Calculated properties

G0W0@r²SCAN run on Ba4ScNb3O12 (space group Im-3m), start: r²SCAN finished: quasiparticle renormalization factor Z at E_F from G₀W₀ on top of r²SCAN = 0.61, quasiparticle band narrowing at the Fermi energy (G₀W₀ on top of r²SCAN) = 8 %, width of the occupied bands in r²SCAN-based single-shot GW = 0.51 eV
DFT-r2SCAN run on Ga2CoHf6 (space group #189) finished: ρλ product along the least favorable axis = 24.9 ×10⁻¹⁶ Ω m², degree of spin polarization of the current = 8 %
DFT-HSE06 run on In9Cu11 (space group #10) finished: DOS within ~0.4 eV of E_F = 0.219 states/eV per atom
DFT-r2SCAN run on sinoite (Si2ON2), Si 2p XPS peak, reference: silicon, in space group 227 finished: core-level-to-VBM binding energy difference = 100.21 eV, BE shift = 1.42 eV, ΔBE (initial-state contribution) = -0.53 eV, relaxation contribution to the binding energy shift = 1.95 eV
DFT-r2SCAN run on Cd3S2Te (space group #164) finished: D_calc = 6.420 g/cm^3, mean distance to the closest neighbouring atom = 2.810 angstrom, unit-cell parameter a = 3.996 angstrom, unit cell dimension c = 19.79 angstrom, mean bond length between the Cd site and its 6 nearest neighbours = 2.839 angstrom
DFT-r2SCAN run on Rh5MnNb2 (space group #55) finished: Mn–Rh nearest-neighbor distance = 2.63 angstrom, Nb–Rh nearest-neighbor distance = 2.66 angstrom
r²SCAN+rVV10 run on Cs2MnPu2Se6 (space group C2/m) finished: average volume of cesium atoms by Bader partitioning = 38.2 Å^3, average volume of manganese atoms by Bader partitioning = 12.7 Å^3, average volume of plutonium atoms by Bader partitioning = 20.1 Å^3, average volume of selenium atoms by Bader partitioning = 36.1 Å^3
DFT-r2SCAN run on Al3NiY (space group #62) finished: CIE L* = 75, color coordinate a* = 4, colour coordinate b* = -3, chroma C* = 5
r²SCAN+U+rVV10 run on MgCr2F12 (space group P-1) finished: valence band edge splitting ΔE_v between spin channels = 1.48 eV, energy separation between the spin-up and spin-down conduction band minima = 0.88 eV
DFT-r2SCAN run on In3La (space group #221) finished: average phonon frequency of the La atoms = 113 cm-1, average phonon frequency of the In atoms = 83 cm-1
DFT-r2SCAN run on VLaOSe2 (space group #12) (remark: One compound that might be among its lowest competing phases, La13V7O15Se16 (space group Cmc2_1, with 102 atoms in its primitive cell), went uncalculated, so the energy above the hull may be too low) finished: ΔE_hull = 4 meV per atom
r²SCAN+rVV10 run on CdHg2Te2Se (space group #36) finished: average volume of mercury atoms by Bader partitioning = 29.0 Å^3, average volume of cadmium atoms by Bader partitioning = 23.7 Å^3, average volume of tellurium atoms by Bader partitioning = 40.2 Å^3, average volume of selenium atoms by Bader partitioning = 33.4 Å^3
r²SCAN+U+rVV10 run on NpFeI6 (space group #162) finished: net spin moment = 0.38 μ_B/atom
rev-vdW-DF2 run on PaCF (space group #12) finished: ΔE_f = -1.88 eV atom⁻¹
optB86b-vdW run on GeAs2Se4 (space group #166) finished: D_calc = 5.61 g/cm^3, energy above the convex hull of competing phases = 4 meV per atom
r²SCAN+rVV10 run on La3As2Se (space group #71) finished: average Bader charge of La = 1.64 e, average Bader charge of As = -1.75 e, average Bader charge of Se = -1.41 e
DFT-r2SCAN run on NaCa3PtO6 (space group R-3c) finished: ρλ product along the least favorable axis = 91.3 ×10⁻¹⁶ Ω m², degree of spin polarization of the current = -100 %
r²SCAN+rVV10 with HSE06 band edges run on δ-ZnCl2(110)/monoclinic B4C(010) heterojunction finished: valence band discontinuity ΔE_v (positive if higher in ZnCl2) = -2.98 eV, conduction band discontinuity ΔE_c (positive if higher in ZnCl2) = -1.20 eV
r²SCAN+rVV10 run on MgYbRb2Sb2 (space group #115) finished: ΔE_hull = 0.0 meV per atom, energy of cohesion = 2.72 eV atom⁻¹, D_calc = 4.67 g/cm^3, DFT+SOC formation energy = -0.829 eV atom⁻¹
HSE06 + spin-orbit coupling run on GaSb/InAs0.0625P0.9375 on InAs0.0625P0.9375(001) finished: conduction band discontinuity ΔE_c (positive if higher in InAs0.0625P0.9375) = -0.568 eV, valence band discontinuity ΔE_v (positive if higher in GaSb) = 1.22 eV, computed E_g(GaSb) = 0.658 eV, computed E_g(InAs0.0625P0.9375) = 1.30 eV
r²SCAN+rVV10 run on ScTlSeS (space group #160) finished: average Bader charge of Tl = 0.58 e, average Bader charge of Sc = 1.84 e, average Bader charge of Se = -1.16 e, average Bader charge of S = -1.26 e
r²SCAN+U and HSE06 run on CrNaF4 (space group #14) finished: electronic contribution to the dielectric constant = 2.17, lattice contribution to the permittivity ε_latt = 3.30, n = 1.47, refractive index anisotropy (Δn) = 0.018, optical reflectivity at photon energies below E_g = 0.037, α_e = 4.98 Å³ per formula unit
HSE12s run on Ru2LaSi2N (space group #139) finished: lowest Γ-point phonon frequency excluding acoustic modes (imaginary reported as negative) = 58.91 cm-1
r²SCAN+rVV10 run on AuCu2CsS2 (space group #12) finished: Cu–S nearest-neighbor distance = 2.16 angstrom, Au–S nearest-neighbor distance = 2.35 angstrom, Cs–S nearest-neighbor distance = 3.52 angstrom